Calculated properties

Within DFT (r2SCAN), the (111) surface of Heusler Co2MnSn (terminated by Mn over Co) is found to have a work function Φ of 4.1 eV.